Computed values

Tl2PaNpO6 (space group I4/mmm)
functional: DFT (r2SCAN)
sizes of spin moments (with spin-orbit coupling, Np): 1.65 μB
net spin moment (with spin-orbit coupling): 1.85 μB per formula unit

RaMg2H6 (space group P4/mmm)
functional: DFT (r2SCAN)
electrons per atom (filled shells, H 1s): 1.7
band centre from the valence band top (filled shells, H 1s): -1.74 eV

Ba3AgSbO6 (space group R-3c)
functional: DFT (r2SCAN)
electron effective mass: 0.41 electron masses

Pt3Si (space group I4/mcm)
functional: DFT (r2SCAN)
resistivity times mean free path along worst axis: 43.8 ×10⁻¹⁶ Ω m²

Cd2Zn2Te3Se (space group C2)
functional: DFT (r2SCAN)
density: 5.64 g/cm³
energy above competing phases: 25 meV/atom
cohesive energy: 2.42 eV/atom

CaYRh2As2 (space group P-3m1)
functional: DFT (r2SCAN)
field gradient Vzz (Rh): 6.76 ×10²¹ V/m²
field gradient's asymmetry (Rh): 0.00
field gradient Vzz (As): 4.65 ×10²¹ V/m²
field gradient's asymmetry (As): 0.00
quadrupole coupling size (As): 34.9 MHz
highest NQR line (As): 17.5 MHz

monoclinic Y2WO6
functional: DFT (r2SCAN)
hydrostatic bulk modulus: 163 GPa

CaAg6Ga2 (space group P4/mmm)
functional: hybrid DFT (HSE06)
calculated band gap: 0.00 eV